{"compound": "AgZnAsO4", "space_group": "I-4", "method": "r2SCAN + spin-orbit coupling", "thermopower of the undoped material at 900 K assuming DOS-proportional scattering [uV/K]": -774}
{"compound": "chalcostibite CuSbS2", "space_group": "Pnma", "method": "r2SCAN + spin-orbit coupling", "remark": "The undoped crystal's own electrons and holes change the coefficient by 10 μV/K or more up to 10¹⁹ per cm³ at 900 K, and the second set's often at heavier doping and lower temperature too. Those values, of which some even have their sign reversed, hang on the gap, and on giving electrons and holes the same relaxation time. r2SCAN usually makes a gap too narrow", "thermopower of the undoped material at 600 K assuming DOS-proportional scattering [uV/K]": -590, "thermopower of the undoped material at 900 K assuming DOS-proportional scattering [uV/K]": -417}
{"compound": "InGeSe", "space_group": "R-3m", "method": "r2SCAN + spin-orbit coupling", "remark": "The undoped crystal's own electrons and holes change the coefficient by 10 μV/K or more up to 10¹⁸ per cm³ at 600 K and up to 10¹⁹ at 900 K, and the second set's often at heavier doping and lower temperature too. Those values hang on the gap, and on giving electrons and holes the same relaxation time. r2SCAN usually makes a gap too narrow. HSE06 gives these bands a gap of 0.71 eV", "thermopower of the undoped material at room temperature assuming DOS-proportional scattering [uV/K]": -679, "thermopower of the undoped material at 600 K assuming DOS-proportional scattering [uV/K]": -346, "thermopower of the undoped material at 900 K assuming DOS-proportional scattering [uV/K]": -235}
{"compound": "PbSe2", "space_group": "Pa-3", "method": "HSE06 + spin-orbit coupling", "thermopower of the undoped material at room temperature assuming DOS-proportional scattering [uV/K]": -463, "thermopower of the undoped material at 600 K assuming DOS-proportional scattering [uV/K]": -192, "thermopower of the undoped material at 900 K assuming DOS-proportional scattering [uV/K]": -20}
{"compound": "Sb2Te3", "space_group": "C2/m", "method": "r2SCAN + spin-orbit coupling", "remark": "The undoped crystal's own electrons and holes change the coefficient by 10 μV/K or more up to 10¹⁹ per cm³ at 600 K and up to 10²⁰ at 900 K, and the second set's often at heavier doping and lower temperature too. Those values, of which some even have their sign reversed, hang on the gap, and on giving electrons and holes the same relaxation time. r2SCAN usually makes a gap too narrow. HSE06 gives these bands a gap of 0.38 eV", "thermopower of the undoped material at room temperature assuming DOS-proportional scattering [uV/K]": -8, "thermopower of the undoped material at 600 K assuming DOS-proportional scattering [uV/K]": -31, "thermopower of the undoped material at 900 K assuming DOS-proportional scattering [uV/K]": -55}
{"compound": "Ag3In(AsO4)2", "space_group": "C2/m", "method": "r2SCAN + spin-orbit coupling", "remark": "The undoped crystal's own electrons and holes change the coefficient by 10 μV/K or more up to 10¹⁸ per cm³ at 600 K and up to 10¹⁹ at 900 K, and the second set's often at heavier doping and lower temperature too. Those values, of which some even have their sign reversed, hang on the gap, and on giving electrons and holes the same relaxation time. r2SCAN usually makes a gap too narrow. HSE06 gives these bands a gap of 2.00 eV", "thermopower of the undoped material at 600 K assuming DOS-proportional scattering [uV/K]": -638, "thermopower of the undoped material at 900 K assuming DOS-proportional scattering [uV/K]": -416}
{"compound": "CdZn3Se4", "space_group": "P-4m2", "method": "r2SCAN + spin-orbit coupling", "thermopower of the undoped material at 900 K assuming DOS-proportional scattering [uV/K]": -821}
{"compound": "Hf2Ru3Sb2", "space_group": "R3m", "method": "r2SCAN + spin-orbit coupling", "remark": "The undoped crystal's own electrons and holes change the coefficient by 10 μV/K or more up to 10¹⁸ per cm³ at 600 K and up to 10¹⁹ at 900 K, and the second set's often at heavier doping and lower temperature too. Those values hang on the gap, and on giving electrons and holes the same relaxation time. HSE06 gives these bands a gap of 1.05 eV", "thermopower of the undoped material at 600 K assuming DOS-proportional scattering [uV/K]": 546, "thermopower of the undoped material at 900 K assuming DOS-proportional scattering [uV/K]": 364}
{"compound": "La3BiO4Se3", "space_group": "Amm2", "method": "r2SCAN + spin-orbit coupling", "thermopower of the undoped material at 900 K assuming DOS-proportional scattering [uV/K]": 438}
{"compound": "In2Se5", "space_group": "Cc", "method": "r2SCAN + spin-orbit coupling", "thermopower of the undoped material at 900 K assuming DOS-proportional scattering [uV/K]": -776}
{"compound": "ScTaS4", "space_group": "P2/m", "method": "HSE06 + spin-orbit coupling", "thermopower of the undoped material at 600 K assuming DOS-proportional scattering [uV/K]": -138, "thermopower of the undoped material at 900 K assuming DOS-proportional scattering [uV/K]": -113}
{"compound": "BaCaAs2", "space_group": "P-62m", "method": "r2SCAN + spin-orbit coupling", "remark": "The undoped crystal's own electrons and holes change the coefficient by 10 μV/K or more up to 10¹⁹ per cm³ at 300 K, up to 10²⁰ at 600 K and up to 10²⁰ at 900 K, and the second set's often at heavier doping and lower temperature too. Those values, of which some even have their sign reversed, hang on the gap, and on giving electrons and holes the same relaxation time. r2SCAN usually makes a gap too narrow. HSE06 gives these bands a gap of 0.46 eV", "thermopower of the undoped material at room temperature assuming DOS-proportional scattering [uV/K]": -64, "thermopower of the undoped material at 600 K assuming DOS-proportional scattering [uV/K]": -107, "thermopower of the undoped material at 900 K assuming DOS-proportional scattering [uV/K]": -168}